Calculated properties

HfTaGaC in No. 164 ((11-20) in-plane biaxial strain of -1%) was studied in GGA-PBEsol, where its softest optical mode frequency at q = 0 (negative if unstable) equals 60.40 cm⁻¹.

Within SG4, ordered In0.25Ga0.75P in No. 215 (at the lattice parameters of InGa3As4) is found to have a softest optical mode frequency at q = 0 (negative if unstable) of 83.81 cm⁻¹.

Within GGA-PBEsol, TiAlSi in No. 153 is found to have a softest optical mode frequency at q = 0 (negative if unstable) of 83.10 cm⁻¹.

NaYW2O8 in I-4 was studied in HSE, where its softest optical mode frequency at q = 0 (negative if unstable) equals 84.09 cm⁻¹.

MoRh2Al3 in No. 123 was studied in r²SCAN, where its softest optical mode frequency at q = 0 (negative if unstable) equals 117.7 cm⁻¹.

Hf2AlN MAX phase in No. 194 was studied in HSE, where its softest optical mode frequency at q = 0 (negative if unstable) equals 61.15 cm⁻¹.

Within MACE-MPA-0 (machine-learned potential), Ni10Au2In3Bi in No. 47 is found to have a softest optical mode frequency at q = 0 (negative if unstable) of 32.23 cm⁻¹.

BaRhAsO6 in No. 149 was studied in GGA-PBEsol, where its softest optical mode frequency at q = 0 (negative if unstable) equals 89.97 cm⁻¹.

Al4N2PAs in No. 6 was studied in r²SCAN, where its softest optical mode frequency at q = 0 (negative if unstable) equals 95.98 cm⁻¹.

MnCo2Sn in Fm-3m (+3% uniaxial strain along [110], other dimensions held) was studied in SevenNet-l3i5 (machine-learned potential), where its softest optical mode frequency at q = 0 (negative if unstable) equals 95.00 cm⁻¹.

AgCuHgSnS4 in No. 82 ((100) in-plane biaxial strain of +1%) was studied in GGA-PBEsol, where its softest optical mode frequency at q = 0 (negative if unstable) equals 34.15 cm⁻¹.

Ti5Ir in No. 65 was studied in GGA-PBEsol, where its softest optical mode frequency at q = 0 (negative if unstable) equals 99.08 cm⁻¹.

Nb (columbium) in No. 70 (at p = 9 GPa) was studied in GFN1-xTB (tight binding), where its softest optical mode frequency at q = 0 (negative if unstable) equals 59.48 cm⁻¹.

RaSrBr4 in No. 166 was studied in r²SCAN, where its softest optical mode frequency at q = 0 (negative if unstable) equals 43.57 cm⁻¹, its orientationally averaged electronic relative permittivity ε_r,∞ equals 3.052, its direction-averaged n(0) equals 1.747 and its optical anisotropy Δn (n_e − n_o) equals 0.001.

MgLaGe2 in No. 123 was studied in r²SCAN (remark: doubtful), where its softest optical mode frequency at q = 0 (negative if unstable) equals 51.51 cm⁻¹.

eta-Ti3N2 in No. 166 (at p = 15 GPa) was studied in HSE, where its softest optical mode frequency at q = 0 (negative if unstable) equals 176.7 cm⁻¹.

ordered Cd0.25Hg0.25Zn0.5Se in No. 111 (+3% shear deformation between [110] and [001]) was studied in MACE-MPA-0 (machine-learned potential), where its softest optical mode frequency at q = 0 (negative if unstable) equals 29.29 cm⁻¹.

Within GGA-PBEsol, LaAuIn2Si in Imm2 is found to have a softest optical mode frequency at q = 0 (negative if unstable) of -57.02 cm⁻¹.

Within GGA-PBEsol, TaTi4VC3 in No. 156 is found to have a softest optical mode frequency at q = 0 (negative if unstable) of -85.54 cm⁻¹.

ZnMnF6 in No. 148 was studied in GGA-PBEsol, where its softest optical mode frequency at q = 0 (negative if unstable) equals 116.3 cm⁻¹.

ordered Mg0.25Cd0.25Zn0.5S in No. 38 was studied in GGA-PBEsol, where its softest optical mode frequency at q = 0 (negative if unstable) equals 53.97 cm⁻¹, its orientationally averaged electronic relative permittivity ε_r,∞ equals 5.629 and its direction-averaged n(0) equals 2.373.

Within r²SCAN, manganese aluminium boride MAB phase is found to have a softest optical mode frequency at q = 0 (negative if unstable) of 218.7 cm⁻¹.

chalcopyrite copper indium ditelluride was studied in PET-MAD-S 1.6 (machine-learned potential), where its softest optical mode frequency at q = 0 (negative if unstable) equals 52.53 cm⁻¹.

Within GGA-PBEsol, Ta2P3 in No. 187 is found to have a softest optical mode frequency at q = 0 (negative if unstable) of 108.0 cm⁻¹.